DFT results

Task: estimate the HISS result for MgHg3ZnTe5 (R3m) (at 6 GPa).
Answer: volume 29.8 Å³ per atom

Q: What does r2SCAN give for AgMg₂O₆Pu (R3)?
A: The distance to the next valence band of its spin is 0.03 eV.

Q: What does r2SCAN give for Ba₃O₉SrTa₂ (P6₃/mmc)?
A: The mean Bader charge (Ba) is 1.61 e, the mean Bader charge (Sr) is 1.62 e, the mean Bader charge (Ta) is 2.90 e and the mean Bader charge (O) is -1.36 e.

Task: estimate the HSE06 result for C8H15FN6O4S (P-1).
Answer: calculated band gap 4.54 eV

Q: What does r²SCAN+U ΔSCF, scaled to measurement give for CaGd2BeAl2Si2O12 (I41/acd)?
A: The estimated energy of Ce³⁺'s lowest 4f-5d absorption is 2.45 eV.

Q: What does r2SCAN give for BaMg₂ (P6₃/mmc)?
A: The shear modulus is 14 GPa and the Young's modulus is 36 GPa.

Q: What does r²SCAN+U give for CaMnO₈P₂Sr (P-1)?
A: The field gradient Vzz (Sr) is -7.09 ×10²¹ V/m², the field gradient's asymmetry (Sr) is 0.65, the quadrupole coupling size (Sr) is 52.3 MHz, the highest NQR line (Sr) is 8.41 MHz, the field gradient Vzz (Ca) is -2.12 ×10²¹ V/m² and the field gradient's asymmetry (Ca) is 0.89.

Q: What does HSE06+BSE give for F₆H₈N₂Ti (P-3m1)?
A: The binding energy of the lowest direct exciton is 3.500 eV, the energy of the lowest bright exciton is 4.779 eV, the onset of strong absorption (10 per μm) is 4.717 eV, the reflectance at 589 nm is 5.340 % and the refractive index at 589 nm is 1.601.

Task: estimate the r2SCAN result for AgBi₂Pd₅ (I4/mmm).
Answer: interband ε2 (3 eV) 12 and interband ε2 (5 eV) 5.9

Task: estimate the HSE06 with spin–orbit coupling result for free carriers (electrons) in La₂N₄W (Fddd).
Answer: highest power factor over relaxation time (300 K) 2.9 ×10¹⁰ W/(m K² s), highest power factor over relaxation time (600 K) 8.0 ×10¹⁰ W/(m K² s) and highest power factor over relaxation time (900 K) 14 ×10¹⁰ W/(m K² s)

Q: What does r2SCAN give for C₂LaMn (Amm2) (remark: metallic, and in good metals electrons carry most of the heat)?
A: The bulk over shear modulus is 1.49, the longitudinal sound speed is 6.20 km/s, the transverse sound speed is 3.69 km/s, the mean sound speed is 4.08 km/s, the Debye temperature is 497 K and the minimum lattice thermal conductivity is 1.3 W/(m K).

Q: What does r²SCAN+rVV10 give for Sr2SeS (P4/nmm)?
A: The bulk modulus is 50 GPa.